Simulation summary

## orthorhombic In$_2$Ru (space group Fddd)
PBEsol results
conventional cell volume: 431.3 Å³
number of formula units Z: 8

## rhombohedral ZnRhSr$_2$ (space group R3m)
PBEsol results
conventional cell volume (hexagonal axes, 12 atoms): 375.7 Å³

## Y6In3O2 (space group I4/mmm)
PBEsol results
conventional cell volume (22 atoms): 523.5 Å³

## beta-brass (ZnCu) (space group Pm$\bar{3}$m)
B3LYP results
volume of the unit cell: 27.26 Å³
number of formula units Z: 1

## tetragonal RhRuSrSi$_2$ (space group I$\bar{4}$m2)
MS2 results
cell volume (10 atoms): 177.1 Å³
volume per atom: 17.71 Å³

## triclinic FeVO$_5$P (space group P$\bar{1}$)
r²SCAN+U results
volume of the conventional unit cell (Z = 2): 181.8 Å³

## cubic IrRbCs$_2$O$_6$ (space group Fm$\bar{3}$m)
PBEsol results
cell volume (40 atoms): 758.0 Å³

## tetragonal MnNaP (space group P4/nmm)
SevenNet-0 (machine-learned potential) results
unit-cell volume (Z = 2): 102.4 Å³

## K2LuIO6 (space group Fm-3m)
r2SCAN results
unit cell volume (Z = 4): 540.0 Å³

## monoclinic Au$_4$Cu$_5$Ti (space group C2/m)
MACE-MPA-0 (machine-learned potential) results
cell volume V (Z = 2): 297.3 Å³

## SrZrTe3 (space group Pnma)
r²SCAN+rVV10 results
conventional cell volume: 638.2 Å³
number of formula units Z: 4

## orthorhombic Co$_3$Mn$_2$TaSb$_3$ (space group Imm2)
r2SCAN results
cell volume V: 305.6 Å³
number of atoms in the cell: 18

## monoclinic Li$_2$TeO$_4$ (space group P2/c)
r2SCAN results
cell volume V: 149.8 Å³
number of atoms in the cell: 14

## K4SiO4 (space group P21/c)
r2SCAN results
cell volume V: 628.9 Å³
number of atoms in the cell: 36
volume per atom: 17.47 Å³

## monoclinic BiBa$_2$I (space group C2/c)
r²SCAN+rVV10 results
cell volume: 1464 Å³
number of atoms in the cell: 32

## monoclinic GaHF$_4$ (space group C2/c)
r²SCAN+rVV10 results
unit-cell volume: 245.3 Å³
number of formula units Z: 4

## tetragonal PbSnTe$_2$ (space group P4/mmm)
PBEsol results
volume of the conventional unit cell: 128.9 Å³
number of formula units Z: 1

## D03 GaMn$_3$ (space group Fm$\bar{3}$m)
r2SCAN results
remark: not the ground state; doubtful
cell volume V (16 atoms): 209.9 Å³

## cubic GaAgPtIn (space group F$\bar{4}$3m)
rev-vdW-DF2 results
unit-cell volume: 287.0 Å³
number of atoms in the cell: 16

## trigonal Mn$_2$SrP$_2$ (space group P$\bar{3}$m1)
PBE results
cell volume (5 atoms): 99.00 Å³

## Cs3RbCl4 (space group Cmmm)
PBE results
unit-cell volume (16 atoms): 575.0 Å³
volume per atom: 35.94 Å³

## hexagonal GaZr$_2$ (space group P6$_3$/mmc)
PET-MAD-S 1.6 (machine-learned potential) results
conventional cell volume: 119.2 Å³
number of formula units Z: 2

## rhombohedral In$_2$Li$_2$RbCs$_3$F$_{12}$ (space group R3m)
PBEsol results
unit cell volume (hexagonal axes): 985.4 Å³
number of formula units Z: 3

## tetragonal MoAl$_2$O$_6$ (space group P4$_2$/mnm)
r²SCAN+rVV10 results
unit cell volume (Z = 2): 171.5 Å³
volume per atom: 9.530 Å³

## orthorhombic WTaO$_4$ (space group Cmmm)
PBE results
conventional cell volume: 140.1 Å³
number of formula units Z: 2

## MgCdHg2Te4 (space group P-42m)
MACE-MPA-0 (machine-learned potential) results
conventional cell volume: 291.4 Å³
number of formula units Z: 1

## orthorhombic TiScNaO$_4$ (space group Pnma)
r2SCAN results
unit-cell volume (Z = 4): 308.0 Å³

## tetragonal ZnCoCa$_2$C (space group P4/mmm)
r2SCAN results
unit cell volume (Z = 1): 94.10 Å³

## benitoite-type TiBaGe$_3$O$_9$
r²SCAN+rVV10 results
unit cell volume: 407.4 Å³
number of atoms in the cell: 28
volume per atom: 14.55 Å³

## orthorhombic ZnBeS$_2$ (space group Pmn2$_1$)
SevenNet-l3i5 (machine-learned potential) results
unit cell volume (Z = 2): 137.0 Å³

## tetragonal Ga$_3$NbZr$_4$ (space group I4/mcm)
PBEsol results
volume of the unit cell (32 atoms): 597.9 Å³
volume per atom: 18.69 Å³

## tetragonal Zn$_{12}$Ba (space group I4/mmm)
r2SCAN results
unit cell volume: 433.2 Å³
number of formula units Z: 2